DFT results

Within HSE06, rhombohedral LaAlB2O6 (R32) is found to have a total spin moment of 0.00 μB per formula unit.
tetragonal ZnAgTi2 (P4/mmm) was studied in LDA, where its magnetic moment equals 0.00 μB per formula unit.
tetragonal manganese mononitride (I4/mmm) was studied in r²SCAN, where its magnetic moment equals 0.00 μB/formula unit.
Within r²SCAN, tetragonal Ga2BeTe4 (I-4) is found to have a magnetic moment per formula unit of 0.00 μB.
orthorhombic AuLiS (Cmcm) was studied in r2SCAN+rVV10, where its magnetic moment per formula unit equals 0.00 μB.
monoclinic PtRh2La3 (C2/c) was studied in r²SCAN, where its net moment per formula unit equals 0.00 μB.
Within r2SCAN+rVV10, tetragonal CuCaSb (P4/nmm) is found to have a magnetic moment of 0.00 μB/formula unit.
Mn2MoF7 (P-1) was studied in r2SCAN+U, where its magnetic moment per formula unit equals 0.00 μB.
TiNbRu2 (Fm-3m) was studied in r²SCAN, where its total magnetic moment equals 0.00 μB/formula unit.
Within r2SCAN+U, tetragonal iron(III) oxide (I41/amd) is found to have a total magnetic moment of 5.0 μB per formula unit.
Within HSE06, Zn5SeS4 (I-4) is found to have a magnetic moment per formula unit of 0.00 μB.
monoclinic SnAu9 (C2/m) was studied in r²SCAN, where its net moment per formula unit equals 0.00 μB.